Simulation summary

When Li2TlMnCl8 (space group No. 2) is calculated with r2SCAN+U, the effective density of valence states at 300 K is 9.5e+19 per cm³, the distance to the next valence band of its spin is 0.10 eV and the distance to the valence top of the other spin is 0.18 eV.
When C32H28N4NiO8 (space group No. 2) is calculated with r2SCAN+rVV10, the effective density of valence states at 300 K is 8.7e+20 per cm³, the distance to the next valence band of its spin is 0.44 eV and the distance to the valence top of the other spin is 0.34 eV.
We ran r²SCAN on Cu6OF11 (space group P1) and found that its effective density of valence states at 300 K is 2.2e+20 per cm³, its distance to the next valence band of its spin is 0.12 eV and its distance to the valence top of the other spin is 0.08 eV.
When ZnCrSnF6 (space group No. 9) is calculated with r2SCAN+U, the effective density of valence states at 300 K is 8.4e+20 per cm³, the distance to the next valence band of its spin is 0.00 eV and the distance to the valence top of the other spin is 1.65 eV.
We ran r2SCAN+rVV10 on Cs3ScNp2Te6 (space group No. 12) and found that its effective density of valence states at 300 K is 9.9e+18 per cm³, its distance to the next valence band of its spin is 0.10 eV and its distance to the valence top of the other spin is 0.86 eV.
We ran r²SCAN on Pr3Al4AmO12 (space group C2) and found that its effective density of valence states at 300 K is 1e+20 per cm³, its distance to the next valence band of its spin is 0.14 eV and its distance to the valence top of the other spin is 1.78 eV.
We ran r2SCAN+rVV10 on Na2LiGdI6 (space group No. 5) and found that its effective density of valence states at 300 K is 9.7e+19 per cm³, its distance to the next valence band of its spin is 0.00 eV and its distance to the valence top of the other spin is 0.08 eV.
When Sr6MnIn(BO3)6 (space group P-1) is calculated with r2SCAN+U, the effective density of valence states at 300 K is 4.3e+20 per cm³, the distance to the next valence band of its spin is 0.85 eV and the distance to the valence top of the other spin is 0.85 eV.
We ran r2SCAN+U+rVV10 on MnGa2I2Cl6 (space group No. 12) and found that its effective density of valence states at 300 K is 6e+20 per cm³, its distance to the next valence band of its spin is 0.00 eV and its distance to the valence top of the other spin is 0.01 eV.
When Tl2InTiBr6 (space group No. 2) is calculated with r2SCAN+U+rVV10, the effective density of valence states at 300 K is 9.3e+19 per cm³, the distance to the next valence band of its spin is 0.16 eV and the distance to the valence top of the other spin is 0.17 eV.
We ran r²SCAN on Mn2InCr3Se8 (space group No. 166) and found that its effective density of valence states at 300 K is 4.3e+19 per cm³, its distance to the next valence band of its spin is 0.00 eV and its distance to the valence top of the other spin is 0.89 eV.
We ran r²SCAN on Li4CrPu3S8 (space group R-3m) and found that its effective density of valence states at 300 K is 2.3e+21 per cm³, its distance to the next valence band of its spin is 0.00 eV and its distance to the valence top of the other spin is 1.58 eV.